a fit to the RPA's screening (on r2SCAN's bands) predicts that chalcopyrite MgSnAs2 (space group I-42d) has a screening parameter μ of 1.12 Å⁻¹.
a fit to the RPA's screening (on r2SCAN's bands) predicts that AsBiO3 (space group P21) has a screening parameter μ of 1.32 Å⁻¹.
a fit to the RPA's screening (on r2SCAN's bands) predicts that yttrium orthoaluminate perovskite has a screening parameter μ of 1.49 Å⁻¹.
a fit to the RPA's screening (on r2SCAN's bands) predicts that brannerite cadmium metavanadate has a screening parameter μ of 1.40 Å⁻¹.
a fit to the RPA's screening (on r2SCAN's bands) predicts that HgMg2S2Se (space group Cmc21) has a screening parameter μ of 1.18 Å⁻¹.
a fit to the RPA's screening (on r2SCAN's bands) predicts that CH2BN (space group Pmm2) has a screening parameter μ of 1.38 Å⁻¹.
a fit to the RPA's screening (on r2SCAN's bands) gives NbPO5 (space group P42/m) a screening parameter μ of 1.42 Å⁻¹.
a fit to the RPA's screening (on r2SCAN's bands) predicts that H2S5 (space group C2/c) has a screening parameter μ of 1.22 Å⁻¹.
a fit to the RPA's screening (on r2SCAN's bands) predicts that AgAlGeSe4 (space group I-4) has a screening parameter μ of 1.20 Å⁻¹.
a fit to the RPA's screening (on r2SCAN's bands) predicts that Ca3PSb (space group Pm-3m) has a screening parameter μ of 1.12 Å⁻¹.
a fit to the RPA's screening (on r2SCAN's bands) gives Ag2BeGeSe4 (space group I-4) a screening parameter μ of 1.23 Å⁻¹.
a fit to the RPA's screening (on r2SCAN's bands) predicts that chalcopyrite cadmium silicon arsenide (space group I-42d) has a screening parameter μ of 1.20 Å⁻¹.